DFT results

| formula | space group | theory | result |
|---|---|---|---|
| rhombohedral La-Ni-Sn compound La2NiSn | R3m, No. 160 | PET-OMat-S (machine-learned potential) | cell volume (hexagonal axes) 319.3 Å³; number of atoms in the cell 12; volume per atom 26.61 Å³ |
| orthorhombic GeO4Ru | Cmmm, No. 65 | SevenNet-l3i5 (machine-learned potential) | cell volume 124.6 Å³; number of atoms in the cell 12 |
| monoclinic Ba2Sn3O8 (barium tin oxide) | C2/m, No. 12 | rigid-ion Morse (force field) | unit cell volume (Z = 2) 425.1 Å³ |
| trigonal Ga2TiS5 (gallium titanium sulfide) | P3m1, No. 156 | r2SCAN+rVV10 | cell volume V 159.4 Å³; number of atoms in the cell 8 |
| tetragonal In8Bi3P5 (indium bismuth phosphide) | I-4m2, No. 119 | DFT (PBEsol) | unit cell volume (Z = 2) 949.0 Å³; volume per atom 29.66 Å³ |
| cubic W-Al compound W3Al | Pm-3n, No. 223 | EAM (force field) | cell volume V 134.6 Å³; number of atoms in the cell 8; volume per atom 16.82 Å³ |
| TlRbLi2Te2 | P4mm | DFT (r2SCAN) | cell volume V 187.1 Å³; number of formula units Z 1; volume per atom 31.18 Å³ |
| orthorhombic K2PtSb (potassium platinum antimonide) | Cmcm, No. 63 | r2SCAN+rVV10 | unit-cell volume 483.5 Å³; number of atoms in the cell 16; volume per atom 30.22 Å³ |
| tetragonal Hf-Mn-Ga compound HfMnGa | I4mm, No. 107 | DFT (PBEsol) | volume of the conventional unit cell (Z = 2) 90.28 Å³ |
| Ir7In | Fm-3m | DFT (r2SCAN) | cell volume V 471.7 Å³; number of atoms in the cell 32 |
| Mg2SiO4 | Fd-3m | RPBE | unit cell volume 558.6 Å³; number of atoms in the cell 56 |
| orthorhombic CdZn3Se4 (cadmium zinc selenide) | Amm2, No. 38 | DFT (PBEsol) | volume of the conventional unit cell 399.8 Å³; number of formula units Z 2 |
| La2RhIr3Sn4 | P-4m2 | DFT (r2SCAN) | conventional cell volume (Z = 1) 219.3 Å³ |
| rhombohedral Co-Ni-Zn compound CoNi2Zn | R-3m, No. 166 | SevenNet-l3i5 (machine-learned potential) | unit cell volume (hexagonal axes) 138.3 Å³; number of atoms in the cell 12; volume per atom 11.52 Å³ |
| cubic Ru4ZrGe3 (ruthenium zirconium germanide) | Im-3m, No. 229 | DFT (PBEsol) | unit cell volume 227.5 Å³; number of formula units Z 2; volume per atom 14.22 Å³ |
| SbTe | Fm-3m | r2SCAN+rVV10 | unit cell volume 246.1 Å³; number of atoms in the cell 8; volume per atom 30.76 Å³ |
| monoclinic CaTa2O6 (calcium tantalum oxide) | C2/m, No. 12 | PET-MAD-S 1.6 (machine-learned potential) | unit cell volume (Z = 2) 246.8 Å³ |
| rhombohedral Br2CY2 | R-3m, No. 166 | PET-OMAD-S+D3(BJ) (machine-learned potential) | unit cell volume (hexagonal axes, 15 atoms) 329.1 Å³ |
| trigonal GaAlN2 (gallium aluminum nitride) | P3m1, No. 156 | DFT (PBE) | cell volume 134.6 Å³; number of formula units Z 3 |
| trigonal CuAlF6 (copper aluminum fluoride) | P3, No. 143 | SevenNet-l3i5 (machine-learned potential) | volume of the unit cell 280.1 Å³; number of atoms in the cell 24 |
| monoclinic CdGe2Si2Sr2Zn3 | C2, No. 5 | DFT (r2SCAN) | unit cell volume (20 atoms) 410.0 Å³ |
| monoclinic N2OSiTi | Cc, No. 9 | DFT (PBEsol) | unit cell volume (20 atoms) 282.3 Å³; volume per atom 14.12 Å³ |
| monoclinic CClSr | C2/m, No. 12 | r2SCAN+rVV10 | unit cell volume 279.1 Å³; number of atoms in the cell 12 |
| orthorhombic BiH3 (bismuth hydride) | Ama2, No. 40 | vdW-DF3-opt2 | unit cell volume (Z = 4) 289.8 Å³ |